| Formula | Symmetry | Method | Directionally averaged Drude plasma energy [eV] |
|---|---|---|---|
| Ta3Te4 | P63/m | r2SCAN+rVV10, from the Fermi surface | 1.92 |
| Ga₂Ti₇O₆ | C2/m, No. 12 | r2SCAN+rVV10, from the Fermi surface | 1.93 |